Rh4RuV (Cmmm, no. 65) was studied in DFT (r2SCAN), where its spectral width of the indefinite-permittivity range equals 0.00 eV and its absorptive part ε2 of the interband dielectric function averaged from 800 to 2500 nm equals 97.

AuNbPtZn (P4mm, no. 99) was studied in DFT (r2SCAN), where its spectral width of the indefinite-permittivity range equals 0.00 eV and its absorptive part ε2 of the interband dielectric function averaged from 800 to 2500 nm equals 38.

Within DFT (r2SCAN), BaIr2Zn3 (Cmcm) is found to have a spectral width of the indefinite-permittivity range of 0.00 eV and an absorptive part ε2 of the interband dielectric function averaged from 800 to 2500 nm of 40.

Within DFT (r2SCAN), NdPd2Ge2 (I4/mmm) is found to have a spectral width of the indefinite-permittivity range of 0.00 eV and an absorptive part ε2 of the interband dielectric function averaged from 800 to 2500 nm of 24.

Within DFT (r2SCAN), YRuSi3 (I4mm) is found to have a spectral width of the indefinite-permittivity range of 0.00 eV and an absorptive part ε2 of the interband dielectric function averaged from 800 to 2500 nm of 28.

Within DFT (r2SCAN), Ga2MgPd2 (P4/mbm, no. 127) is found to have a spectral width of the indefinite-permittivity range of 0.00 eV and an absorptive part ε2 of the interband dielectric function averaged from 800 to 2500 nm of 27.

Y3Ag2Ga (P-3m1) was studied in DFT (r2SCAN), where its spectral width of the indefinite-permittivity range equals 0.00 eV and its absorptive part ε2 of the interband dielectric function averaged from 800 to 2500 nm equals 23.

Within DFT (r2SCAN), In5Sn2 (C2/m, no. 12) is found to have a spectral width of the indefinite-permittivity range of 0.00 eV and an absorptive part ε2 of the interband dielectric function averaged from 800 to 2500 nm of 56.

Within DFT (r2SCAN), Pd2Zn3Zr (P4mm, no. 99) is found to have a spectral width of the indefinite-permittivity range of 0.00 eV and an absorptive part ε2 of the interband dielectric function averaged from 800 to 2500 nm of 43.

CaGa5Rh (P4/mmm, no. 123) was studied in DFT (r2SCAN), where its spectral width of the indefinite-permittivity range equals 0.00 eV and its absorptive part ε2 of the interband dielectric function averaged from 800 to 2500 nm equals 35.

Within DFT (r2SCAN), CaNi9Si2 (I4_1/amd, no. 141) is found to have a spectral width of the indefinite-permittivity range of 0.00 eV and an absorptive part ε2 of the interband dielectric function averaged from 800 to 2500 nm of 48.

Within r²SCAN+rVV10, PrSeTe2 (Cmcm, no. 63) is found to have a spectral width of the indefinite-permittivity range of 2.00 eV and an absorptive part ε2 of the interband dielectric function averaged from 800 to 2500 nm of 9.5.

MoNb3W2 (Imma, no. 74) was studied in DFT (r2SCAN), where its spectral width of the indefinite-permittivity range equals 0.00 eV and its absorptive part ε2 of the interband dielectric function averaged from 800 to 2500 nm equals 29.

Within DFT (r2SCAN), Zr8Al2C3N3 (P-3m1) is found to have a spectral width of the indefinite-permittivity range of 0.00 eV and an absorptive part ε2 of the interband dielectric function averaged from 800 to 2500 nm of 34.

Within DFT (r2SCAN), SnSr2Zn3 (Fmmm, no. 69) is found to have a spectral width of the indefinite-permittivity range of 0.00 eV and an absorptive part ε2 of the interband dielectric function averaged from 800 to 2500 nm of 37.

CaCuSn4 (Cmcm, no. 63) was studied in DFT (r2SCAN), where its spectral width of the indefinite-permittivity range equals 0.00 eV and its absorptive part ε2 of the interband dielectric function averaged from 800 to 2500 nm equals 43.

GePt4Sn3Sr2 (P-4m2, no. 115) was studied in DFT (r2SCAN), where its spectral width of the indefinite-permittivity range equals 0.00 eV and its absorptive part ε2 of the interband dielectric function averaged from 800 to 2500 nm equals 40.

Ni3PtSn4Sr2 (P-4m2, no. 115) was studied in DFT (r2SCAN), where its spectral width of the indefinite-permittivity range equals 0.00 eV and its absorptive part ε2 of the interband dielectric function averaged from 800 to 2500 nm equals 38.

AgAl6Ga (P4/mmm, no. 123) was studied in DFT (r2SCAN), where its spectral width of the indefinite-permittivity range equals 0.00 eV and its absorptive part ε2 of the interband dielectric function averaged from 800 to 2500 nm equals 76.

Within DFT (r2SCAN), GaLa2Pd4Si3 (P-4m2, no. 115) is found to have a spectral width of the indefinite-permittivity range of 0.00 eV and an absorptive part ε2 of the interband dielectric function averaged from 800 to 2500 nm of 35.

HoNi10Si2 (P4/nmm, no. 129) was studied in DFT (r2SCAN), where its spectral width of the indefinite-permittivity range equals 0.00 eV and its absorptive part ε2 of the interband dielectric function averaged from 800 to 2500 nm equals 50.

Within DFT (r2SCAN), Sc2AuZn3 (Fmmm) is found to have a spectral width of the indefinite-permittivity range of 0.00 eV and an absorptive part ε2 of the interband dielectric function averaged from 800 to 2500 nm of 32.

Ga2Ni9W (P4/mmm, no. 123) was studied in DFT (r2SCAN), where its spectral width of the indefinite-permittivity range equals 0.00 eV and its absorptive part ε2 of the interband dielectric function averaged from 800 to 2500 nm equals 62.

Hf2Pd2Zn3 (C2/m, no. 12) was studied in DFT (r2SCAN), where its spectral width of the indefinite-permittivity range equals 0.00 eV and its absorptive part ε2 of the interband dielectric function averaged from 800 to 2500 nm equals 42.

Within DFT (r2SCAN), MoNb6Ti2 (P-1, no. 2) is found to have a spectral width of the indefinite-permittivity range of 0.00 eV and an absorptive part ε2 of the interband dielectric function averaged from 800 to 2500 nm of 58.

Within DFT (r2SCAN), AsN3Zr4 (P6_3/mmc, no. 194) is found to have a spectral width of the indefinite-permittivity range of 0.00 eV and an absorptive part ε2 of the interband dielectric function averaged from 800 to 2500 nm of 58.

IrPd2Se6 (C2/m, no. 12) was studied in r²SCAN+rVV10, where its spectral width of the indefinite-permittivity range equals 0.00 eV and its absorptive part ε2 of the interband dielectric function averaged from 800 to 2500 nm equals 38.

Within DFT (r2SCAN), Al4Au4Mg3 (Immm, no. 71) is found to have a spectral width of the indefinite-permittivity range of 0.00 eV and an absorptive part ε2 of the interband dielectric function averaged from 800 to 2500 nm of 52.

Within DFT (r2SCAN), Au4IrLa8Rh3 (R-3m, no. 166) is found to have a spectral width of the indefinite-permittivity range of 0.00 eV and an absorptive part ε2 of the interband dielectric function averaged from 800 to 2500 nm of 25.

Within DFT (r2SCAN), In4Pt (P4/mmm, no. 123) is found to have a spectral width of the indefinite-permittivity range of 0.00 eV and an absorptive part ε2 of the interband dielectric function averaged from 800 to 2500 nm of 28.

Within DFT (r2SCAN), Cu3NiY4 (Pmm2, no. 25) is found to have a spectral width of the indefinite-permittivity range of 0.00 eV and an absorptive part ε2 of the interband dielectric function averaged from 800 to 2500 nm of 41.

Cu2NbPd9 (P4/mmm, no. 123) was studied in DFT (r2SCAN), where its spectral width of the indefinite-permittivity range equals 0.00 eV and its absorptive part ε2 of the interband dielectric function averaged from 800 to 2500 nm equals 59.